First-principles data

With PBEsol+DMFT, we obtain for AuNiS2 (C2/c, monoclinic) a γ of 7.868 mJ/(mol K²).